* ZnAl₂Se₄ (zinc aluminum selenide) in No. 74: a fit to the RPA's screening (on r2SCAN's bands) inverse screening length μ 1.24 Å⁻¹
* Zn5SeS4 in I-4: a fit to the RPA's screening (on r2SCAN's bands) inverse screening length μ 1.27 Å⁻¹
* NaSbO3 in Cmcm: a fit to the RPA's screening (on r2SCAN's bands) inverse screening length μ 1.41 Å⁻¹
* HgAg₂SiTe₂S₂ in No. 5: a fit to the RPA's screening (on r2SCAN's bands) inverse screening length μ 1.22 Å⁻¹
* BeGaAsTe in R3m: a fit to the RPA's screening (on r2SCAN's bands) inverse screening length μ 1.21 Å⁻¹
* CaBi2O4 in C2/m: a fit to the RPA's screening (on r2SCAN's bands) inverse screening length μ 1.30 Å⁻¹
* PbB₂Se₄ in No. 14: a fit to the RPA's screening (on r2SCAN's bands) inverse screening length μ 1.19 Å⁻¹
* MgCu₂GeSe₄ in No. 121: a fit to the RPA's screening (on r2SCAN's bands) inverse screening length μ 1.19 Å⁻¹
* ordered Hf₀.₅Zr₀.₅O₂ in No. 14: a fit to the RPA's screening (on r2SCAN's bands) inverse screening length μ 1.42 Å⁻¹
* GeSi₅ in No. 119: a fit to the RPA's screening (on r2SCAN's bands) inverse screening length μ 1.22 Å⁻¹
* Sr5Nb4O15 in P-3m1: a fit to the RPA's screening (on r2SCAN's bands) inverse screening length μ 1.41 Å⁻¹
* CsSbAs in No. 12: a fit to the RPA's screening (on r2SCAN's bands) inverse screening length μ 1.11 Å⁻¹
* Pr₂SrSi₂S₈ in No. 9: a fit to the RPA's screening (on r2SCAN's bands) inverse screening length μ 1.25 Å⁻¹